Simulation summary

Within r²SCAN, GdNi4RhH7 in F-43m is found to have a V/N of 7.9 A^3/atom.
Within r2SCAN+rVV10, SrCu₂In₂ intermetallic in I4/mmm is found to have a V/N of 21.7 A^3/atom.
LuVF₆ (lutetium vanadium fluoride) in C2/m was studied in r2SCAN+U, where its V/N equals 16.2 A^3/atom.
PdCuZn₂ intermetallic in P4/mmm was studied in PET-OMAD-S (machine-learned potential) (remark: doubtful: it relaxed to a cell whose proportions differ from the given one's by over 8%), where its V/N equals 13.0 A^3/atom.
Within r2SCAN+rVV10, MgZnSn₂As₄ (magnesium zinc tin arsenide) in I-4 is found to have a V/N of 26.1 A^3/atom.
Al1 Ca1 Nb1 O6 Sr1 in F-43m was studied in r²SCAN, where its V/N equals 11.5 A^3/atom.
Within MACE-MPA-0 (machine-learned potential), Ru6Cd5P in Immm (at 10 GPa) is found to have a V/N of 15.5 A^3/atom.
ZrRh2Ga in I4/mmm was studied in HISS, where its V/N equals 15.3 A^3/atom.